Computed values

formula, space group, method, conventional cell volume (Z = 1) [Å³]
B2 RuAl, Pm-3m, r²SCAN, 26.53